Calculated properties

Q: What does r2SCAN+rVV10 shifted to the HSE06 gap give for Ag1 Cs2 Nb1 S4 [Fddd]?
A: The direct absorption edge (α = 1 μm⁻¹) is 2.97 eV, the theoretical E_onset − Eg is 0.18 eV, the direct absorption edge (α = 10 μm⁻¹) is 3.46 eV, the α_dir(589 nm) is 0.00 per μm and the limiting efficiency of a 0.5-micrometre-thick solar cell based on the direct absorption spectrum is 4.6 %.

Q: What does r2SCAN shifted to the HSE06 gap give for Be2 H6 Ra1 [C2/c]?
A: The direct absorption edge (α = 1 μm⁻¹) is 4.21 eV, the theoretical E_onset − Eg is 0.73 eV, the direct absorption edge (α = 10 μm⁻¹) is 5.54 eV, the α_dir(589 nm) is 0.00 per μm and the limiting efficiency of a 0.5-micrometre-thick solar cell based on the direct absorption spectrum is 0.2 %.

Q: What does r2SCAN+U+rVV10 shifted to the HSE06 gap give for Cl6 Fe1 Sn1 Tl2 [P-1]?
A: The direct absorption edge (α = 1 μm⁻¹) is 3.50 eV, the theoretical E_onset − Eg is 0.10 eV, the direct absorption edge (α = 10 μm⁻¹) is 3.68 eV, the α_dir(589 nm) is 0.00 per μm and the limiting efficiency of a 0.5-micrometre-thick solar cell based on the direct absorption spectrum is 1.2 %.

Task: estimate the r2SCAN+rVV10 shifted to the HSE06 gap result for Br6 Na3 Sm1 [R-3] (remark: 4f levels left out).
Answer: direct absorption edge (α = 1 μm⁻¹) 5.70 eV, theoretical E_onset − Eg 0.12 eV, direct absorption edge (α = 10 μm⁻¹) 5.74 eV, α_dir(589 nm) 0.00 per μm and limiting efficiency of a 0.5-micrometre-thick solar cell based on the direct absorption spectrum 0.0 %

Task: estimate the r2SCAN+rVV10 shifted to the HSE06 gap result for YCl3·6H2O [P2/c].
Answer: direct absorption edge (α = 1 μm⁻¹) 7.19 eV, theoretical E_onset − Eg 0.14 eV, direct absorption edge (α = 10 μm⁻¹) 7.61 eV, α_dir(589 nm) 0.00 per μm and limiting efficiency of a 0.5-micrometre-thick solar cell based on the direct absorption spectrum 0.0 %

Task: estimate the r2SCAN+rVV10 shifted to the HSE06 gap result for Ra2 S1 Se1 [R-3m].
Answer: direct absorption edge (α = 1 μm⁻¹) 3.19 eV, theoretical E_onset − Eg 0.07 eV, direct absorption edge (α = 10 μm⁻¹) 3.62 eV, α_dir(589 nm) 0.00 per μm and limiting efficiency of a 0.5-micrometre-thick solar cell based on the direct absorption spectrum 2.8 %

Q: What does r2SCAN+rVV10 shifted to the HSE06 gap give for C5H7N5O2S [P21/c]?
A: The direct absorption edge (α = 1 μm⁻¹) is 4.15 eV, the theoretical E_onset − Eg is 0.02 eV, the direct absorption edge (α = 10 μm⁻¹) is 4.15 eV, the α_dir(589 nm) is 0.00 per μm and the limiting efficiency of a 0.5-micrometre-thick solar cell based on the direct absorption spectrum is 0.0 %.

Task: estimate the r2SCAN shifted to the HSE06 gap result for F6 Ga1 Na1 Pb1 [P312].
Answer: direct absorption edge (α = 1 μm⁻¹) 6.51 eV, theoretical E_onset − Eg 0.26 eV, direct absorption edge (α = 10 μm⁻¹) 6.74 eV, α_dir(589 nm) 0.00 per μm and limiting efficiency of a 0.5-micrometre-thick solar cell based on the direct absorption spectrum 0.0 %

Q: What does r2SCAN shifted to the HSE06 gap give for Sr2WO5 [C2/c]?
A: The direct absorption edge (α = 1 μm⁻¹) is 4.54 eV, the theoretical E_onset − Eg is 0.68 eV, the direct absorption edge (α = 10 μm⁻¹) is 4.87 eV, the α_dir(589 nm) is 0.00 per μm and the limiting efficiency of a 0.5-micrometre-thick solar cell based on the direct absorption spectrum is 0.0 %.

Task: estimate the r2SCAN shifted to the HSE06 gap result for O3 Pb1 Ti1 [P21/c].
Answer: direct absorption edge (α = 1 μm⁻¹) 3.25 eV, theoretical E_onset − Eg 0.11 eV, direct absorption edge (α = 10 μm⁻¹) 3.80 eV, α_dir(589 nm) 0.00 per μm and limiting efficiency of a 0.5-micrometre-thick solar cell based on the direct absorption spectrum 2.4 %

Task: estimate the r2SCAN+U shifted to the HSE06 gap result for Na4 Ni1 O6 Te1 [P-1].
Answer: direct absorption edge (α = 1 μm⁻¹) 4.86 eV, theoretical E_onset − Eg 1.00 eV, direct absorption edge (α = 10 μm⁻¹) 5.40 eV, α_dir(589 nm) 0.00 per μm and limiting efficiency of a 0.5-micrometre-thick solar cell based on the direct absorption spectrum 0.0 %

Task: estimate the r2SCAN shifted to the HSE06 gap result for Ce1 Na2 Pr1 S4 [P2/m] (remark: 4f levels left out).
Answer: direct absorption edge (α = 1 μm⁻¹) 2.93 eV, theoretical E_onset − Eg 0.11 eV, direct absorption edge (α = 10 μm⁻¹) 5.31 eV, α_dir(589 nm) 0.00 per μm and limiting efficiency of a 0.5-micrometre-thick solar cell based on the direct absorption spectrum 4.5 %

Q: What does r2SCAN shifted to the HSE06 gap give for B3 Ca4 La1 O10 [Cm]?
A: The direct absorption edge (α = 1 μm⁻¹) is 6.77 eV, the theoretical E_onset − Eg is 0.71 eV, the direct absorption edge (α = 10 μm⁻¹) is 7.12 eV, the α_dir(589 nm) is 0.00 per μm and the limiting efficiency of a 0.5-micrometre-thick solar cell based on the direct absorption spectrum is 0.0 %.

Task: estimate the r2SCAN+U shifted to the HSE06 gap result for Rb3Co(NO3)Cl4 [Pnma].
Answer: direct absorption edge (α = 1 μm⁻¹) 5.10 eV, theoretical E_onset − Eg 0.26 eV, direct absorption edge (α = 10 μm⁻¹) 5.22 eV, α_dir(589 nm) 0.00 per μm and limiting efficiency of a 0.5-micrometre-thick solar cell based on the direct absorption spectrum 0.0 %

Task: estimate the r2SCAN shifted to the HSE06 gap result for B2 S4 Sr1 [I4/m].
Answer: direct absorption edge (α = 1 μm⁻¹) 4.01 eV, theoretical E_onset − Eg 0.21 eV, direct absorption edge (α = 10 μm⁻¹) 4.56 eV, α_dir(589 nm) 0.00 per μm and limiting efficiency of a 0.5-micrometre-thick solar cell based on the direct absorption spectrum 0.1 %

Q: What does r2SCAN shifted to the HSE06 gap give for KAgF4 [I4/mcm]?
A: The direct absorption edge (α = 1 μm⁻¹) is 4.29 eV, the theoretical E_onset − Eg is 0.43 eV, the direct absorption edge (α = 10 μm⁻¹) is 5.26 eV, the α_dir(589 nm) is 0.00 per μm and the limiting efficiency of a 0.5-micrometre-thick solar cell based on the direct absorption spectrum is 0.0 %.